Simulation summary

compound	space group	functional	calculated E$_{g}$ (one spin channel) [eV]
Ba2Pt3RuO12	R-3m	DFT-HSE06	0.43
Cs3InPu2Br9	C2/m	DFT-HSE06	3.71